Calculated properties

r2SCAN run on orthorhombic LaFeO3 (space group Pnma) finished: Λ at κ_cum/κ_L = 0.5 (r2SCAN phonon BTE, 300 K) = 51.2 nm, four-phonon scattering rate of heat-carrying phonons normalized to their total rate at 300 K (Boltzmann equation, r2SCAN functional) = 6.7 %
r2SCAN+rVV10 run on CdIn4Sb4S (space group R3m) finished: Λ at κ_cum/κ_L = 0.5 (r2SCAN phonon BTE, 300 K) = 128.5 nm, four-phonon scattering rate of heat-carrying phonons normalized to their total rate at 300 K (Boltzmann equation, r2SCAN functional) = 25.4 %